DFT results

Formula; Symmetry; Functional; Result
monoclinic Au3Sn2Sb; C2/c; r²SCAN; "Sb 5s PDOS per atom integrated over occupied states 1.8; barycentre of the filled part of the Sb 5s band referenced to the Fermi energy -9.29 eV; Sb 5p PDOS per atom integrated over occupied states 3.4; barycentre of the filled part of the Sb 5p band referenced to the Fermi energy -3.48 eV"
triclinic PdVTe6; P-1; r²SCAN+rVV10; "Pd 4d PDOS per atom integrated over occupied states 9.1; barycentre of the filled part of the Pd 4d band referenced to the Fermi energy -3.66 eV; V 3d PDOS per atom integrated over occupied states 3.9; barycentre of the filled part of the V 3d band referenced to the Fermi energy -1.59 eV; Te 5s PDOS per atom integrated over occupied states 1.9; barycentre of the filled part of the Te 5s band referenced to the Fermi energy -11.44 eV"
orthorhombic FeIr2; Cmcm; r²SCAN; "Fe 3d PDOS per atom integrated over occupied states 6.5; barycentre of the filled part of the Fe 3d band referenced to the Fermi energy -3.52 eV; Ir 5d PDOS per atom integrated over occupied states 7.9; barycentre of the filled part of the Ir 5d band referenced to the Fermi energy -3.65 eV"
beta-quartz SiO2; -; r²SCAN; "Si 3p PDOS per atom integrated over occupied states 0.9; occupied Si 3p band center relative to the valence band maximum -4.65 eV; O 2p PDOS per atom integrated over occupied states 5.2; occupied O 2p band center relative to the valence band maximum -2.77 eV"
CrBr2·2H2O; C2/m; r²SCAN+U+rVV10; "Cr 3d PDOS per atom integrated over occupied states 4.4; occupied Cr 3d band center relative to the valence band maximum -2.11 eV; O 2p PDOS per atom integrated over occupied states 5.0; occupied O 2p band center relative to the valence band maximum -7.14 eV; H 1s PDOS per atom integrated over occupied states 0.4; occupied H 1s band center relative to the valence band maximum -9.70 eV"
Sr2ErCu2GaO7; Ima2; r²SCAN+U; "Er 5d PDOS per atom integrated over occupied states 1.2; occupied Er 5d band center relative to the valence band maximum -3.51 eV; Cu 3d PDOS per atom integrated over occupied states 9.2; occupied Cu 3d band center relative to the valence band maximum -3.77 eV; Ga 4s PDOS per atom integrated over occupied states 0.5; occupied Ga 4s band center relative to the valence band maximum -5.62 eV"
monoclinic Ba2(ClO2)4·7H2O; C2/c; r²SCAN+rVV10; "O 2p PDOS per atom integrated over occupied states 4.8; occupied O 2p band center relative to the valence band maximum -4.49 eV"
C16H24Br2N4O2S2; P-1; r²SCAN+rVV10; "N 2p PDOS per atom integrated over occupied states 3.5; occupied N 2p band center relative to the valence band maximum -6.35 eV; S 3p PDOS per atom integrated over occupied states 3.8; occupied S 3p band center relative to the valence band maximum -4.02 eV; Br 4p PDOS per atom integrated over occupied states 5.7; occupied Br 4p band center relative to the valence band maximum -1.00 eV"
orthorhombic CrAu6Al2; Fmmm; r²SCAN; "Cr 3d PDOS per atom integrated over occupied states 5.0; barycentre of the filled part of the Cr 3d band referenced to the Fermi energy -1.71 eV; Au 5d PDOS per atom integrated over occupied states 9.7; barycentre of the filled part of the Au 5d band referenced to the Fermi energy -5.08 eV; Al 3p PDOS per atom integrated over occupied states 2.5; barycentre of the filled part of the Al 3p band referenced to the Fermi energy -4.62 eV"
triclinic AgAu9Sn2; P-1; r²SCAN; "Ag 4d PDOS per atom integrated over occupied states 9.9; barycentre of the filled part of the Ag 4d band referenced to the Fermi energy -4.46 eV; Au 5d PDOS per atom integrated over occupied states 9.7; barycentre of the filled part of the Au 5d band referenced to the Fermi energy -4.31 eV; Sn 5s PDOS per atom integrated over occupied states 1.7; barycentre of the filled part of the Sn 5s band referenced to the Fermi energy -7.09 eV"
orthorhombic K3CeP2; Ibam; r²SCAN+rVV10; "K 3p PDOS per atom integrated over occupied states 6.0; occupied K 3p band center relative to the valence band maximum -15.39 eV; Ce 5d PDOS per atom integrated over occupied states 2.1; Ce 4f PDOS per atom integrated over occupied states 1.2; occupied Ce 4f band center relative to the valence band maximum -0.19 eV; P 3p PDOS per atom integrated over occupied states 4.3"
orthorhombic YNi5Si3; Pnma; r²SCAN; "Y 4d PDOS per atom integrated over occupied states 2.4; barycentre of the filled part of the Y 4d band referenced to the Fermi energy -3.11 eV; Ni 3d PDOS per atom integrated over occupied states 8.9; barycentre of the filled part of the Ni 3d band referenced to the Fermi energy -2.38 eV; Si 3p PDOS per atom integrated over occupied states 3.1; barycentre of the filled part of the Si 3p band referenced to the Fermi energy -4.16 eV"
tetragonal YRh2Sb2; P4/nmm; r²SCAN; "Sb 5p PDOS per atom integrated over occupied states 3.4; barycentre of the filled part of the Sb 5p band referenced to the Fermi energy -4.17 eV"
monoclinic Y3MgFe; C2/m; r²SCAN; "Y 4d PDOS per atom integrated over occupied states 2.2; barycentre of the filled part of the Y 4d band referenced to the Fermi energy -1.18 eV; Fe 3d PDOS per atom integrated over occupied states 6.8; barycentre of the filled part of the Fe 3d band referenced to the Fermi energy -2.37 eV"
tetragonal PtIrO4; I41md; r²SCAN; "Pt 5d PDOS per atom integrated over occupied states 7.6; occupied Pt 5d band center relative to the valence band maximum -4.91 eV; Ir 5d PDOS per atom integrated over occupied states 6.7; occupied Ir 5d band center relative to the valence band maximum -3.86 eV; O 2p PDOS per atom integrated over occupied states 4.9; occupied O 2p band center relative to the valence band maximum -5.39 eV"
monoclinic IrGa; C2/m; r²SCAN; "Ir 5d PDOS per atom integrated over occupied states 8.1; barycentre of the filled part of the Ir 5d band referenced to the Fermi energy -3.04 eV; Ga 4s PDOS per atom integrated over occupied states 1.0; barycentre of the filled part of the Ga 4s band referenced to the Fermi energy -7.69 eV; Ga 4p PDOS per atom integrated over occupied states 2.1; barycentre of the filled part of the Ga 4p band referenced to the Fermi energy -4.86 eV"
orthorhombic Y2Ir5Zn5; Pmmm; r²SCAN; "Y 4d PDOS per atom integrated over occupied states 2.2; barycentre of the filled part of the Y 4d band referenced to the Fermi energy -2.84 eV; Ir 5d PDOS per atom integrated over occupied states 8.3; barycentre of the filled part of the Ir 5d band referenced to the Fermi energy -2.69 eV; Zn 3d PDOS per atom integrated over occupied states 9.9; barycentre of the filled part of the Zn 3d band referenced to the Fermi energy -7.45 eV"
orthorhombic TlCuSb2S4; Cmcm; r²SCAN; "Tl 6s PDOS per atom integrated over occupied states 1.9; occupied Tl 6s band center relative to the valence band maximum -4.84 eV; Tl 6p PDOS per atom integrated over occupied states 0.9; Cu 3d PDOS per atom integrated over occupied states 9.7; occupied Cu 3d band center relative to the valence band maximum -1.96 eV; Sb 5s PDOS per atom integrated over occupied states 1.9"
monoclinic C16H13N3S2; P21; r²SCAN+rVV10; "S 3p PDOS per atom integrated over occupied states 3.9; occupied S 3p band center relative to the valence band maximum -3.39 eV"
triclinic InAsSe3S; P1; r²SCAN+rVV10; "Se 4p PDOS per atom integrated over occupied states 4.4; occupied Se 4p band center relative to the valence band maximum -2.11 eV; S 3p PDOS per atom integrated over occupied states 4.5; occupied S 3p band center relative to the valence band maximum -2.48 eV"
tetragonal PrBiCu2O2S2; P4mm; r²SCAN; "Pr 5d PDOS per atom integrated over occupied states 1.4; occupied Pr 5d band center relative to the valence band maximum -4.16 eV; Bi 6s PDOS per atom integrated over occupied states 1.8; occupied Bi 6s band center relative to the valence band maximum -9.80 eV; Bi 6p PDOS per atom integrated over occupied states 1.4; occupied Bi 6p band center relative to the valence band maximum -5.03 eV"
tetragonal Y2RhPd3Ga4; P-4m2; r²SCAN; "Ga 4s PDOS per atom integrated over occupied states 1.1; barycentre of the filled part of the Ga 4s band referenced to the Fermi energy -6.87 eV; Ga 4p PDOS per atom integrated over occupied states 2.2; barycentre of the filled part of the Ga 4p band referenced to the Fermi energy -3.03 eV"
cubic NbFe5; F-43m; r²SCAN; "Nb 4d PDOS per atom integrated over occupied states 4.4; barycentre of the filled part of the Nb 4d band referenced to the Fermi energy -2.84 eV; Fe 3d PDOS per atom integrated over occupied states 6.7; barycentre of the filled part of the Fe 3d band referenced to the Fermi energy -2.85 eV"
orthorhombic Fe2SnP; Pmmn; r²SCAN; "P 3p PDOS per atom integrated over occupied states 3.7; barycentre of the filled part of the P 3p band referenced to the Fermi energy -4.83 eV"
tetragonal Li6OsN4; P42/nmc; r²SCAN; "Os 5d PDOS per atom integrated over occupied states 5.5; occupied Os 5d band center relative to the valence band maximum -5.90 eV; N 2p PDOS per atom integrated over occupied states 4.5; occupied N 2p band center relative to the valence band maximum -4.34 eV"
AmSbO4; P21/c; r²SCAN; "Am 6d PDOS per atom integrated over occupied states 1.1; occupied Am 6d band center relative to the valence band maximum -4.69 eV; Am 5f PDOS per atom integrated over occupied states 6.2; occupied Am 5f band center relative to the valence band maximum -0.62 eV; Sb 5s PDOS per atom integrated over occupied states 0.7; occupied Sb 5s band center relative to the valence band maximum -9.94 eV"
orthorhombic CaNiGeSi; Cmcm; r²SCAN; "Ni 3d PDOS per atom integrated over occupied states 8.9; barycentre of the filled part of the Ni 3d band referenced to the Fermi energy -2.37 eV; Ge 4s PDOS per atom integrated over occupied states 1.5; barycentre of the filled part of the Ge 4s band referenced to the Fermi energy -8.84 eV; Ge 4p PDOS per atom integrated over occupied states 3.3; barycentre of the filled part of the Ge 4p band referenced to the Fermi energy -2.92 eV"
orthorhombic La11Ni4In9; Cmmm; r²SCAN; "La 5d PDOS per atom integrated over occupied states 2.2; barycentre of the filled part of the La 5d band referenced to the Fermi energy -1.87 eV; La 4f PDOS per atom integrated over occupied states 0.2; barycentre of the filled part of the La 4f band referenced to the Fermi energy -1.18 eV; Ni 3d PDOS per atom integrated over occupied states 8.8; barycentre of the filled part of the Ni 3d band referenced to the Fermi energy -1.81 eV"
triclinic Pd14Te; P-1; r²SCAN; "Pd 4d PDOS per atom integrated over occupied states 9.3; barycentre of the filled part of the Pd 4d band referenced to the Fermi energy -2.53 eV; Te 5s PDOS per atom integrated over occupied states 1.7; barycentre of the filled part of the Te 5s band referenced to the Fermi energy -12.45 eV; Te 5p PDOS per atom integrated over occupied states 3.7; barycentre of the filled part of the Te 5p band referenced to the Fermi energy -5.38 eV"
CsPdNpTe3; P21/m; r²SCAN+rVV10; "Cs 5p PDOS per atom integrated over occupied states 6.0; barycentre of the filled part of the Cs 5p band referenced to the Fermi energy -8.85 eV; Pd 4d PDOS per atom integrated over occupied states 9.3; barycentre of the filled part of the Pd 4d band referenced to the Fermi energy -2.77 eV; Np 6d PDOS per atom integrated over occupied states 2.4; Np 5f PDOS per atom integrated over occupied states 4.1"
La2Ni16Cu; R3m; r²SCAN; "Cu 3d PDOS per atom integrated over occupied states 9.7; barycentre of the filled part of the Cu 3d band referenced to the Fermi energy -2.96 eV"
monoclinic Ra2MnCl6; P21/c; r²SCAN+U+rVV10; "Mn 3d PDOS per atom integrated over occupied states 5.2; occupied Mn 3d band center relative to the valence band maximum -2.69 eV; Cl 3p PDOS per atom integrated over occupied states 5.7; occupied Cl 3p band center relative to the valence band maximum -2.11 eV"